Computed values

Li₂GeMoN₄ in I4̄, -1% equibiaxial strain in (001); PET-OMAD-S (machine-learned potential); strain energy 0.814 meV atom⁻¹; direction-averaged in-plane stress σ_ip (positive for tension) -1.096 GPa
Al₆P₃AsSb₂ in P3m1, -0.5% [0001] uniaxial strain; PET-MAD-S 1.6 (machine-learned potential); strain energy 0.260 meV atom⁻¹; uniaxial stress σ (positive in tension) -0.684 GPa
K2NiF4-type calcium orthogermanate, +1% [110] uniaxial strain; mBEEF; strain energy 0.616 meV atom⁻¹; uniaxial stress σ (positive in tension) 2.568 GPa
BiRb₂SbO₄ in C2, +1.5% [100] uniaxial strain; r²SCAN; strain energy 0.492 meV atom⁻¹; uniaxial stress σ (positive in tension) 0.496 GPa
mercury selenide in P3₂21, +1.6% [11̄00] uniaxial strain; r²SCAN; strain energy 0.362 meV atom⁻¹; uniaxial stress σ (positive in tension) 0.281 GPa
Sn₃Pd in Cmce, +2% equibiaxial strain in (100); PET-OMat-S (machine-learned potential); strain energy 6.591 meV atom⁻¹; direction-averaged in-plane stress σ_ip (positive for tension) 2.084 GPa
A15 RhCr₃, -0.5% equibiaxial strain in (001); SevenNet-l3i5 (machine-learned potential); strain energy 0.893 meV atom⁻¹; direction-averaged in-plane stress σ_ip (positive for tension) -2.335 GPa
Tl₃ZnAsSe₄ in P1, -1% equibiaxial strain in (001); CHGNet 0.3.0 (machine-learned potential) (remark: doubtful: it relaxed to a cell whose proportions differ from the given one's by over 8%); strain energy 0.149 meV atom⁻¹; direction-averaged in-plane stress σ_ip (positive for tension) -0.094 GPa
ZrHfN₂O in I4mm, +1% [110] uniaxial strain; LDA; strain energy 1.235 meV atom⁻¹; uniaxial stress σ (positive in tension) 2.370 GPa
Zn2STe in P-4m2, +1.6% uniaxial strain along [001], other dimensions held; Stillinger-Weber (force field); strain energy 2.017 meV atom⁻¹; uniaxial stress σ (positive in tension) 1.647 GPa
wurtzite indium nitride, ε = -2.4% along [112̄0], all other strain components zero; AM05; strain energy 5.957 meV atom⁻¹; uniaxial stress σ (positive in tension) -5.160 GPa
ringwoodite (magnesium orthosilicate), -3.6% (001) biaxial strain, out-of-plane dimension fixed; rigid-ion Morse (force field); strain energy 37.77 meV atom⁻¹; direction-averaged in-plane stress σ_ip (positive for tension) -19.19 GPa
RuZr₂Si₂ in Immm, ε = +1% along [001], all other strain components zero; PET-OMat-S (machine-learned potential); strain energy 1.532 meV atom⁻¹; uniaxial stress σ (positive in tension) 2.858 GPa
MgCu4Sn in F-43m, +2% biaxial strain in the (001) plane, other dimensions held; PET-OMAD-S (machine-learned potential); strain energy 7.746 meV atom⁻¹; direction-averaged in-plane stress σ_ip (positive for tension) 4.164 GPa
magnesium aluminate spinel, +1.6% [110] uniaxial strain; r²SCAN; strain energy 1.994 meV atom⁻¹; uniaxial stress σ (positive in tension) 4.418 GPa
BSeCl in Amm2, +2% uniaxial strain along [010]; rVV10; strain energy 0.514 meV atom⁻¹; uniaxial stress σ (positive in tension) 0.333 GPa